{"formula": "LaIr₂B₂C", "sg": "I4/mmm", "case": "(1 1 2) surface", "xc": "the study of adsorption in HSE06 (starting from r2SCAN's structures)", "adsorption energy of H by HSE06 [eV]": -1.10, "adsorption energy of S by HSE06 [eV]": -2.483, "adsorption energy of H less that of S by HSE06 [eV]": 1.38}